Simulation summary

Compound	Space group	Theory	Result
orthorhombic Na3SrEu2Sb2As	Amm2	r²SCAN+rVV10	average QTAIM atomic volume of Na 10.2 Å^3; average QTAIM atomic volume of Sr 22.4 Å^3; average QTAIM atomic volume of Eu 25.0 Å^3; average QTAIM atomic volume of Sb 53.8 Å^3; average QTAIM atomic volume of As 51.0 Å^3
orthorhombic ordered K1.5Li0.5Te	Ibam	r²SCAN+rVV10	average QTAIM atomic volume of K 25.2 Å^3; average QTAIM atomic volume of Li 4.3 Å^3; average QTAIM atomic volume of Te 67.6 Å^3
trigonal ordered Hf0.5Ti0.5Sb0.5P0.5	P-3m1	r2SCAN	average QTAIM atomic volume of Hf 14.2 Å^3; average QTAIM atomic volume of Ti 10.6 Å^3; average QTAIM atomic volume of Sb 29.6 Å^3; average QTAIM atomic volume of P 22.7 Å^3
monoclinic Sr2ScWO6	P2_1/c	r²SCAN+U	average QTAIM atomic volume of Sr 16.0 Å^3; average QTAIM atomic volume of Sc 8.1 Å^3; average QTAIM atomic volume of W 9.4 Å^3; average QTAIM atomic volume of O 13.4 Å^3